We ran DFT (r2SCAN) on Au2BaIn2 (C2/m, #12) and found that its unit-cell volume (10 atoms) is 269.9 Å³.
When HfO2 (Pnma, #62) is calculated with revTPSS, the cell volume is 248.4 Å³ and the number of atoms in the cell is 12.